DFT results

According to G0W0@r2SCAN (with r2SCAN's spin-orbit coupling added), ZnMg$_{2}$As$_{2}$ in P3m1, #156 has a theoretical min. direct gap (G0W0, incl. SOC) of 1.56 eV and a theoretical ΔE$_{g}$ (direct minus fundamental, SOC-corrected G0W0) of 0.23 eV. According to G0W0@r2SCAN (with r2SCAN's spin-orbit coupling added), PtZnNa$_{2}$O$_{4}$ in P2/m, #10 has a theoretical min. direct gap (G0W0, incl. SOC) of 3.55 eV and a theoretical ΔE$_{g}$ (direct minus fundamental, SOC-corrected G0W0) of 0.38 eV. According to G0W0@r2SCAN (with r2SCAN's spin-orbit coupling added), Al$_{2}$ZnSe$_{2}$S$_{2}$ in C2, #5 has a theoretical min. direct gap (G0W0, incl. SOC) of 4.24 eV and a theoretical ΔE$_{g}$ (direct minus fundamental, SOC-corrected G0W0) of 0.03 eV. At the G0W0@r2SCAN (with r2SCAN's spin-orbit coupling added) level, palmierite-type Nb$_{2}$Ba$_{3}$O$_{8}$ shows a theoretical min. direct gap (G0W0, incl. SOC) of 6.80 eV and a theoretical ΔE$_{g}$ (direct minus fundamental, SOC-corrected G0W0) of 0.09 eV. At the G0W0@r2SCAN (with r2SCAN's spin-orbit coupling added) level, Sn$_{2}$CdO$_{5}$ in C2/c, #15 shows a theoretical min. direct gap (G0W0, incl. SOC) of 2.97 eV and a theoretical ΔE$_{g}$ (direct minus fundamental, SOC-corrected G0W0) of 0.24 eV. At the G0W0@r2SCAN (with r2SCAN's spin-orbit coupling added) level, BaSi2-type BaGe$_{2}$ shows a theoretical min. direct gap (G0W0, incl. SOC) of 1.23 eV and a theoretical ΔE$_{g}$ (direct minus fundamental, SOC-corrected G0W0) of 0.12 eV. According to G0W0@r2SCAN (with r2SCAN's spin-orbit coupling added), CdLuCsTe$_{3}$ in Cmcm, #63 has a theoretical min. direct gap (G0W0, incl. SOC) of 2.62 eV and a theoretical ΔE$_{g}$ (direct minus fundamental, SOC-corrected G0W0) of 0.05 eV. According to G0W0@r2SCAN (with r2SCAN's spin-orbit coupling added), Ag2HgGeSe2S2 in C2 has a theoretical min. direct gap (G0W0, incl. SOC) of 1.05 eV and a theoretical ΔE$_{g}$ (direct minus fundamental, SOC-corrected G0W0) of 0.00 eV. According to G0W0@r2SCAN, Ca3N2 in R-3c has a theoretical min. direct gap (G0W0, incl. SOC) of 1.98 eV and a theoretical ΔE$_{g}$ (direct minus fundamental, SOC-corrected G0W0) of 0.09 eV. According to G0W0@r2SCAN (with r2SCAN's spin-orbit coupling added), SbO$_{2}$ in C2, #5 has a theoretical min. direct gap (G0W0, incl. SOC) of 4.71 eV and a theoretical ΔE$_{g}$ (direct minus fundamental, SOC-corrected G0W0) of 0.10 eV.